{"compound": "Ag4 Mg3 Sn2", "space_group": "C2/m", "method": "DFT (r2SCAN)", "density of states at the Fermi level with spin-orbit coupling [per eV per atom]": 0.25}
{"compound": "Cu1 Ge3 Y1", "space_group": "P2/m", "method": "DFT (r2SCAN)", "R at λ = 450 nm [%]": 57, "R at λ = 550 nm [%]": 57, "R at λ = 633 nm [%]": 60, "R at λ = 650 nm [%]": 60}
{"compound": "La2 Pd1 S3", "space_group": "C2/c", "system": "electrons", "method": "HSE06 + SOC", "S at carrier concentration 1e+18 cm⁻³ and T = 300 K [μV/K]": -361, "S at carrier concentration 1e+19 cm⁻³ and T = 300 K [μV/K]": -175, "S at carrier concentration 1e+20 cm⁻³ and T = 300 K [μV/K]": -52}
{"compound": "K2PbO2", "space_group": "P-1", "method": "DFT (r2SCAN)", "first-order pressure coefficient of the electronic gap [meV/GPa]": 3.1, "calculated bandgap volume deformation potential αV [eV]": -0.07, "calculated volume deformation potential of the minimum direct band gap [eV]": -0.07, "modulus of hydrostatic compression [GPa]": 23.4}
{"compound": "Br3 Cs2 I2 Tl3", "space_group": "C2/m", "method": "hybrid DFT (HSE06)", "mean atomic volume [Å³ per atom]": 47}
{"compound": "Ce2 Na1 Rb3 Se6", "space_group": "C2/m", "method": "r2SCAN+rVV10", "average atomic basin volume of rubidium from Bader analysis [Å^3]": 28.7, "average atomic basin volume of sodium from Bader analysis [Å^3]": 10.0, "average atomic basin volume of cerium from Bader analysis [Å^3]": 19.8, "average atomic basin volume of selenium from Bader analysis [Å^3]": 40.2}
{"compound": "Au1 Co1 Ni2 Pd4", "space_group": "P4mm", "method": "MACE-MPA-0 (machine-learned potential)", "Hill-averaged shear modulus GH [GPa]": 61.42, "Young's modulus (Voigt–Reuss–Hill average) [GPa]": 164.1, "elastic modulus C11 [GPa]": 257.0, "elastic modulus C12 [GPa]": 90.89, "elastic modulus C13 [GPa]": 147.0, "elastic modulus C33 [GPa]": 216.9}
{"compound": "Y2FeSi2", "space_group": "C2/m", "method": "DFT (r2SCAN)", "net magnetic moment μ [μB per atom]": 0.0}
{"compound": "Cu1 O1 Se1 Y1", "space_group": "P4/nmm", "system": "O vacancy", "method": "DD-RSH-CAM", "remark": "further charges may be stable", "(+2/+1) defect level above the top of the valence band [eV]": 1.17, "(+2/+1) defect level below the bottom of the conduction band [eV]": 1.84, "(+1/0) defect level above the top of the valence band [eV]": 1.97, "donor ionization energy (+1/0) [eV]": 1.04}
{"compound": "As1 In4 Sb3(100) surface", "space_group": "P-43m", "system": "terminated by a half layer of SbAs, with 2 In beneath", "method": "r2SCAN+rVV10", "outward displacement of the outermost Sb atoms relative to the slab centre [Å]": 0.14, "outward displacement of the outermost As atoms relative to the slab centre [Å]": -0.07}
{"compound": "Au5 Ta1", "space_group": "P-62m", "method": "EAM (force field)", "mean atomic volume [Å³ per atom]": 17}
{"compound": "Cr1 Nb5", "space_group": "Cmmm", "method": "DFT (r2SCAN)", "lowest optical phonon frequency at Γ (imaginary shown as negative) [cm^-1]": 124.4}
{"compound": "As1 Au2 Ba4 P1", "space_group": "P2/m", "method": "r2SCAN and r2SCAN+rVV10", "highest polar longitudinal optical phonon frequency [cm^-1]": 224}
{"compound": "TiSnS4", "space_group": "P2/m", "method": "r2SCAN+rVV10", "electronic DOS at the Fermi energy [per eV per atom]": 0.059}
{"compound": "PtInSn", "space_group": "F-43m", "method": "DFT (r2SCAN)", "density of states at the Fermi level with spin-orbit coupling [per eV per atom]": 0.29}
{"compound": "In1 Ir1 O8 Sc2", "space_group": "Cmmm", "method": "DFT (r2SCAN)", "phonon free energy at 50 K [meV/atom]": 67, "phonon free energy at 100 K [meV/atom]": 65, "phonon free energy at 200 K [meV/atom]": 57, "phonon free energy at 298 K [meV/atom]": 41, "phonon free energy at 600 K [meV/atom]": -44, "phonon free energy at 1000 K [meV/atom]": -212}
{"compound": "Al2 Ba3 Ga1 Ir3 Sr3", "space_group": "Cm", "system": "-1.6% [010] uniaxial strain", "method": "DFT (r2SCAN)", "mean atomic volume [Å³ per atom]": 35}
{"compound": "BP(110) contacted by PtSn2", "method": "r2SCAN with HSE06 band edges", "remark": "this method failed its lab check", "Schottky barrier to the conduction band [eV]": 1.43, "Schottky barrier to the valence band [eV]": 0.51}
{"compound": "C1 Ge3 Si3 Sn1(010) surface", "space_group": "Amm2", "system": "20.6-Å-thick slab", "method": "hybrid DFT (HSE06)", "remark": "doubtful: it includes the strain energy of another functional's geometry", "γ_surf [J m⁻²]": 0.4}
{"compound": "Ge2 P1 V6", "space_group": "P-62m", "method": "DFT (r2SCAN)", "unscreened Drude plasma energy [eV]": 1.82, "smallest eigenvalue of the unscreened plasma frequency tensor [eV]": 1.51, "lowest volume plasmon energy Ep [eV]": 20.55, "αs (opaque sample) [%]": 43, "luminous transmittance T_lum for a 10 nm thin film [%]": 17, "hyperbolic spectral bandwidth Δ(ħω) [eV]": 0.00}
{"compound": "Be2HgZn3O6", "space_group": "P3m1", "method": "DFT (r2SCAN)", "lowest optical phonon frequency at Γ (imaginary shown as negative) [cm^-1]": 13.63}
{"compound": "Co1 Mg1 Rh2", "space_group": "P4/mmm", "method": "DFT (r2SCAN)", "3d-projected local density of states at the Fermi level per eV per cobalt atom": 0.75, "4d-projected local density of states at the Fermi level per eV per rhodium atom": 0.61}
{"compound": "B-Ta2O5", "system": "Sb substituting for Ta", "method": "r2SCAN with HSE06 band edges", "unpaired-spin count for q = +1": 1, "unpaired-spin count for q = 0": 0.00, "unpaired-spin count for q = -2": 0.00}
{"compound": "CF on CdPSe3", "method": "r2SCAN+rVV10 with HSE06 band edges", "remark": "this method failed a lab check: barrier for holes", "valence band offset (CdPSe3 relative to CF) [eV]": 2.81}